DFT results

Q: What does r2SCAN+rVV10 give for YRuGaSb3 (Cmce)?
A: The volume of the conventional unit cell (Z = 8) is 1100 Å³.

Q: What does r²SCAN give for Mn6CoRu (Cmmm)?
A: The unit cell volume is 215.4 Å³, the number of atoms in the cell is 16 and the volume per atom is 13.46 Å³.

Task: estimate the vdW-DF-cx result for GeAs (P-6m2).
Answer: volume of the unit cell (8 atoms) 188.3 Å³ and volume per atom 23.54 Å³

Task: estimate the GGA-PBE result for L12 ScIr3.
Answer: unit-cell volume 61.18 Å³ and number of formula units Z 1

Q: What does PET-OMat-S (machine-learned potential) give for VCoGe (P4/nmm)?
A: The cell volume (6 atoms) is 88.16 Å³.

Task: estimate the HSE result for AlSi3C3N (Pmm2).
Answer: unit cell volume (Z = 1) 82.56 Å³ and volume per atom 10.32 Å³

Q: What does r2SCAN+rVV10 give for Bi4IrI3 (C2/m)?
A: The conventional cell volume (32 atoms) is 1137 Å³.

Q: What does GGA-PBE give for InGaScAlO6 (Cm)?
A: The unit-cell volume (Z = 2) is 245.1 Å³.

Q: What does GGA-PBE give for Ge3Sn2Si3 (Cm)?
A: The unit cell volume (16 atoms) is 408.0 Å³ and the volume per atom is 25.50 Å³.

Q: What does r²SCAN give for NaAg3O4 (P2_1/c)?
A: The cell volume is 211.7 Å³, the number of formula units Z is 2 and the volume per atom is 13.23 Å³.

Task: estimate the GGA-PBEsol result for BiInO3 (Pmc21).
Answer: unit-cell volume (Z = 2) 152.8 Å³ and volume per atom 15.28 Å³

Q: What does revPBE0 give for BeZnGe2N4 (I-4)?
A: The unit cell volume is 165.3 Å³ and the number of formula units Z is 2.

Task: estimate the vdW-DF-cx result for CuSn3O4 (P4mm).
Answer: volume of the unit cell 130.9 Å³ and number of atoms in the cell 8

Task: estimate the HSE result for Ti3WAl2 (P4/mmm).
Answer: unit cell volume 96.05 Å³, number of formula units Z 1 and volume per atom 16.01 Å³

Q: What does r²SCAN give for Mg3V2O8 (Cmce)?
A: The conventional cell volume is 572.0 Å³ and the number of atoms in the cell is 52.

Q: What does GGA-PBEsol give for MgZnLa2Sn2 (Immm) (remark: doubtful: it relaxed to a cell whose proportions differ from the given one's by over 8%)?
A: The unit cell volume (12 atoms) is 318.4 Å³ and the volume per atom is 26.53 Å³.